Calculated properties

bixbyite indium sesquioxide, (111) surface / r2SCAN+rVV10 / surface energy: 1.20 J m-2
orthorhombic Y2SiAs (Cmcm, No. 63) / DFT (r2SCAN) / unscreened free-carrier plasma energy ħω_p: 2.63 eV / smallest principal value of unscreened ħω_p: 2.14 eV / lowest plasmon energy: 15.93 eV / percentage of solar radiation absorbed by an opaque slab: 58 % / visible light transmission (VLT) through a 10 nm film: 39 % / hyperbolic bandwidth: 0.00 eV
triclinic C14H11F6N2OP (P-1, No. 2) / r2SCAN+rVV10 / E_hull: 190 meV atom⁻¹ / cohesive energy: 5.09 eV atom⁻¹ / density ρ: 1.76 g/cm³
vertical MoSi2N4/BiClTe heterostructure of monolayers / r2SCAN+rVV10 / binding energy per unit area: 14.54 meV/Å^2 / interlayer spacing: 3.551 Å / interface dipole potential step: -0.113 eV
Hg2ZnTe3 (Cc) / PET-OMAD-S (machine-learned potential) / volume per atom: 32.2 Å³/atom
orthorhombic In4GaP4Sb (Imm2, No. 44) / WC / formation energy per atom: -0.16 eV atom⁻¹
tetragonal V3Al (P4/mmm, No. 123) / DFT (r2SCAN) / formation energy per atom: -0.23 eV atom⁻¹
rhombohedral Y2GeCl2 (R-3m, No. 166) / HSE06+D3(BJ) (remark: doubtful: it includes the strain energy of another functional's geometry) / formation energy per atom: -1.90 eV atom⁻¹
BaLaTi2O6 (P4/mmm) / DFT (r2SCAN) / a: 3.975 Å / c-axis length: 7.907 Å / density ρ: 6.221 g/cm³ / mean nearest-neighbor separation: 2.134 Å / average bond length from Ba to its 12 closest atoms: 2.871 Å
rhombohedral Sc3InS6 (R3, No. 146), In vacancy (V(In)), growth conditions giving the lowest defect formation energy / r2SCAN with HSE06 band edges (remark: further charges may be stable) / defect formation energy at the valence band maximum (q = +3): 0.97 eV / defect formation energy at the valence band maximum (q = +1): 1.74 eV / defect formation energy at the valence band maximum (q = 0): 3.36 eV / defect formation energy at the valence band maximum (q = -1): 3.61 eV / defect formation energy at the valence band maximum (q = -3): 5.41 eV
orthorhombic Ba2BiInSe5 (Cmc2_1, No. 36), Bi on the In site (Bi(In)), growth conditions giving the lowest defect formation energy / r2SCAN+rVV10 with HSE06 band edges (remark: further charges may be stable) / formation energy for E_F in the middle of the band gap: 0.17 eV
cubic Ti6IrGa (Pm-3, No. 200) / DFT-PBEsol / bulk modulus B_0: 148 GPa
tetragonal PrBi2O4I (P4/mmm, No. 123) / DFT (r2SCAN) / static ε_r: 31.9
CoRhAl2 (P4/mmm) / DFT (r2SCAN) (remark: metallic, and in good metals electrons carry most of the heat) / ratio of bulk modulus to shear modulus: 1.59 / compressional wave velocity: 7.09 km s⁻¹ / shear-wave speed c_s: 4.14 km s⁻¹ / average speed of sound: 4.59 km s⁻¹ / Debye temperature T_D: 592 K / minimum lattice thermal conductivity κ_min: 1.6 W/m·K
alpha-PtO2 (P-3m1), at 300 K / r2SCAN+rVV10 / median phonon MFP for thermal transport: 360 nm / median group velocity of heat-carrying phonons: 4.0 km s⁻¹ / median τ_ph (heat carriers): 64 ps
trigonal AgCu(BF4)2 (P-3m1, No. 164), electron transport / HSE06+SOC / thermopower at 300 K for a doping level of 1e+18 cm⁻³: -443 μV K⁻¹ / thermopower at 300 K for a doping level of 1e+19 cm⁻³: -250 μV K⁻¹ / thermopower at 300 K for a doping level of 1e+20 cm⁻³: -90 μV K⁻¹ / thermopower at 300 K for a doping level of 1e+21 cm⁻³: -21 μV K⁻¹
B1 rubidium hydride, Cu interstitial (Cu(i)) / hybrid DFT (HSE06) / E(3+/2+) - E_VBM: 0.16 eV / E_CBM - E(3+/2+): 3.74 eV / E(2+/+) - E_VBM: 0.43 eV / E_CBM - E(2+/+): 3.47 eV / E(+/0) - E_VBM: 3.84 eV / E_CBM - E(+/0): 0.06 eV
Cs2NaHgF6 (Fm-3m), at 4 GPa / optPBE-vdW / softest optical mode frequency at q = 0 (negative if unstable): 75.32 cm^-1
ZnMoO4 (P2/c) / DFT (r2SCAN) / softest optical mode frequency at q = 0 (negative if unstable): 90.64 cm^-1
Bi3Se4 (Cmmm) / r2SCAN+rVV10 / worst-axis ρ_0λ: 21.5 ×10⁻¹⁶ Ω m²
hexagonal CdS(0001)A on PbS(111) / r2SCAN+rVV10 with HSE06 band edges / VBO (film relative to the substrate): -1.57 eV / CBO (film relative to the substrate): 0.176 eV
cubic Ga4SbAs3 (P-43m, No. 215), (110) surface, Ga2As2 termination above Ga2SbAs, from the bulk band edges / r2SCAN+rVV10 / E_vac − E_VBM: 4.93 eV
orthorhombic LaPtAl (Pbcm, No. 57) / DFT (r2SCAN) / unscreened free-carrier plasma energy ħω_p: 2.90 eV / smallest principal value of unscreened ħω_p: 1.95 eV / lowest plasmon energy: 13.32 eV / Q_LSP (−ε′/ε″) at 633 nm: 0.09 / percentage of solar radiation absorbed by an opaque slab: 43 % / visible light transmission (VLT) through a 10 nm film: 27 %
monoclinic CaNp2Cl8 (C2/m, No. 12) / r2SCAN+rVV10 / first-neighbor distance r(Ca–Cl): 2.71 Å / first-neighbor distance r(Np–Cl): 2.75 Å